Computed values

B2S2O9 (C2, no. 5); r2SCAN+rVV10; unit cell volume (Z = 2) 270.9 Å³
MnFe2Co4Ni5 (Pmm2, no. 25); MACE-MPA-0 (machine-learned potential); cell volume 135.1 Å³; number of atoms in the cell 12
Ni3Si4 (R-3m); MACE-MPA-0 (machine-learned potential); unit cell volume (hexagonal axes) 276.4 Å³; number of formula units Z 3
Ba4NI4Cl (I222); r2SCAN+rVV10; conventional cell volume 800.6 Å³; number of atoms in the cell 20; volume per atom 40.03 Å³
TaMo3 (Immm, no. 71); optPBE-vdW; unit-cell volume 131.3 Å³; number of atoms in the cell 8
NbRu2Zn (Fm-3m, no. 225); r2SCAN; volume of the conventional unit cell (Z = 4) 232.7 Å³
YScGa2N4 (P4mm, no. 99); PET-OMat-S+D3(BJ) (machine-learned potential); cell volume 91.75 Å³; number of atoms in the cell 8
β-Tl; rev-vdW-DF2; volume of the conventional unit cell 61.03 Å³; number of atoms in the cell 2
Mn2CoGe (Cm, no. 8); r2SCAN; unit cell volume 315.4 Å³; number of atoms in the cell 24; volume per atom 13.14 Å³
CaLaMnNbO6 (Pc, no. 7); r2SCAN+U; conventional cell volume (20 atoms) 256.4 Å³
HfNi3H4 (Pmn21, no. 31); r2SCAN; cell volume 122.2 Å³; number of atoms in the cell 16
Co16Si15As (R3, no. 146); r2SCAN; conventional cell volume (hexagonal axes) 1044 Å³; number of atoms in the cell 96
Y2MnFeO6 (P21/c); r2SCAN+U; cell volume V 226.0 Å³; number of formula units Z 2
MAX-phase Hf2AlC; r2SCAN+SOC; unit cell volume 132.0 Å³; number of atoms in the cell 8; volume per atom 16.50 Å³
LaTiO3 (P4/mbm, no. 127); r2SCAN+U; unit-cell volume (Z = 2) 124.6 Å³
Pb2CdS3 (Immm, no. 71); PBEsol; volume of the unit cell (Z = 2) 283.2 Å³
Sc3SnO2 (P63/mmc); PBEsol; conventional cell volume (Z = 2) 172.1 Å³
Al3N2Sb (P3m1, no. 156); PET-MAD-S 1.6 (machine-learned potential); conventional cell volume (6 atoms) 93.30 Å³
alpha-MnC2O4·2H2O; r2SCAN+U+rVV10; cell volume V 485.2 Å³; number of atoms in the cell 52
La3Tl3S3TeSe2 (Cm); rev-vdW-DF2; unit cell volume 761.2 Å³; number of formula units Z 2
Ba2SrCaSe4 (P2/m, no. 10); HSE06; cell volume V (8 atoms) 259.1 Å³
KAg (P4/mmm, no. 123); PBE; unit cell volume 70.41 Å³; number of formula units Z 1
Hg4SSe3 (Pm, no. 6); PBE; cell volume V (8 atoms) 239.5 Å³
Cd2SSe (P3m1, no. 156); PBEsol; cell volume V 105.9 Å³; number of atoms in the cell 4; volume per atom 26.48 Å³